DFT results

At the r2SCAN+rVV10 level, C10H14LiN5O3 [P-1] shows a V$_{zz}$ at the Li nucleus of -0.057 ×10²¹ V/m², a η of the EFG at Li of 0.82, a modulus of the lithium nuclear quadrupole coupling e²Qq/h of 0.055 MHz and a max. NQR freq. (Li) of 0.031 MHz.
According to optB86b-vdW, In$_{2}$GaAl$_{2}$As$_{5}$ [Imm2, #44] has a calculated band gap E$_{g}$ of 0.5 eV.
At the r²SCAN level, SmPdSb$_{2}$ [P4/nmm, #129] shows an enthalpy of formation of -0.9 eV atom⁻¹.
At the r²SCAN level, Zr$_{2}$Rh$_{5}$Sn [Pbam, #55] shows an average Bader charge of Zr of 1.74 e, an average Bader charge of Rh of -0.78 e and an average Bader charge of Sn of 0.43 e.